Simulation summary

Formula  Symmetry  Method  Volume of the conventional unit cell (Z = 4) [Å³]
PtHgPb  Imma  PET-OMat-S (machine-learned potential)  274.1